Calculations on SrMnInCl$_5$ (space group #15) with r2SCAN+U+rVV10 yield a Mn–Cl nearest-neighbor distance of 2.38 Å, a Sr–Cl nearest-neighbor distance of 2.80 Å and an In–Cl nearest-neighbor distance of 2.88 Å.
With r²SCAN, we obtain for Cs2NaSc3F12 (space group R-3m) a Sc–F nearest-neighbor distance of 1.96 Å, a Na–F nearest-neighbor distance of 2.30 Å and a Cs–F nearest-neighbor distance of 3.08 Å.
With r2SCAN+rVV10, we obtain for Ba$_4$PtCu (space group #10) a Ba–Pt nearest-neighbor distance of 3.09 Å and a Ba–Cu nearest-neighbor distance of 3.19 Å.
With r2SCAN+rVV10, we obtain for Rb2U2SnTe6 (space group C2/m) a U–Te nearest-neighbor distance of 3.05 Å, a Sn–Te nearest-neighbor distance of 3.17 Å and a Rb–Te nearest-neighbor distance of 3.64 Å.
Calculations on ThBr3Cl (space group C2/m) with r2SCAN+rVV10 yield a Th–Cl nearest-neighbor distance of 2.55 Å and a Th–Br nearest-neighbor distance of 2.92 Å.
Calculations on IrPd2Zn5 (space group I4/mmm) with r²SCAN yield a Pd–Zn nearest-neighbor distance of 2.61 Å, an Ir–Zn nearest-neighbor distance of 2.68 Å and a minimum Zn–Zn interatomic distance of 2.68 Å.
With r²SCAN, we obtain for PtIn7GeO8 (space group F-43m) a Ge–O nearest-neighbor distance of 1.77 Å, an In–O nearest-neighbor distance of 2.17 Å and a Pt–In nearest-neighbor distance of 2.60 Å.
With r²SCAN, we obtain for Cd2ScSbO6 (space group R3) a Sb–O nearest-neighbor distance of 1.98 Å, a Sc–O nearest-neighbor distance of 2.08 Å and a Cd–O nearest-neighbor distance of 2.21 Å.
Calculations on Ba$_2$FeV$_2$O$_8$(OH) (space group #11) with r2SCAN+U yield an O–H nearest-neighbor distance of 0.98 Å, a V–O nearest-neighbor distance of 1.67 Å, a Fe–O nearest-neighbor distance of 2.00 Å and a Ba–O nearest-neighbor distance of 2.71 Å.
With r²SCAN, we obtain for AmMoO$_4$Br (space group #2) a Mo–O nearest-neighbor distance of 1.75 Å, an Am–O nearest-neighbor distance of 2.34 Å and an Am–Br nearest-neighbor distance of 2.94 Å.
Calculations on ErOsB$_4$ (space group #55) with r²SCAN yield a minimum B–B interatomic distance of 1.72 Å, an Os–B nearest-neighbor distance of 2.24 Å and an Er–B nearest-neighbor distance of 2.63 Å.
Calculations on Ta2NbWB4 (space group Amm2) with r²SCAN yield a minimum B–B interatomic distance of 1.87 Å, a W–B nearest-neighbor distance of 2.36 Å, a Ta–B nearest-neighbor distance of 2.37 Å and a Nb–B nearest-neighbor distance of 2.39 Å.